MACE-MPA-0+D3(BJ) (machine-learned potential) gives rhombohedral MnBi2Se2Te2 [R-3m] a volume of the unit cell (hexagonal axes, 21 atoms) of 585.6 Å³. rev-vdW-DF2 gives GaIBr4Cl4 [P1] a unit cell volume (Z = 1) of 326.2 Å³. DFT (r2SCAN) predicts that rhombohedral Ti3VTe6 [R-3] has a unit cell volume (hexagonal axes) of 779.9 Å³ and a number of atoms in the cell of 30. hybrid DFT (HSE06) predicts that rhombohedral Mg2Zn3SSe4 [R3m] has a cell volume V (hexagonal axes) of 711.4 Å³ and a number of formula units Z of 3. PET-OMAD-S (machine-learned potential) predicts that rhombohedral calcium nitride hydride (Ca2NH) [R-3m] has a unit cell volume (hexagonal axes, Z = 3) of 187.1 Å³. DFT (r2SCAN) gives orthorhombic Sc3Cr2Si3 [Cmcm] a unit-cell volume of 556.2 Å³, a number of atoms in the cell of 32 and a volume per atom of 17.38 Å³. SevenNet-0 (machine-learned potential) predicts that SrCaHf2O6 [Pmm2] has a unit cell volume of 141.2 Å³ and a number of atoms in the cell of 10. r2SCAN+U predicts that tetragonal sodium manganese trichloride (NaMnCl3) [I-4] has a cell volume V of 1119 Å³ and a number of formula units Z of 8.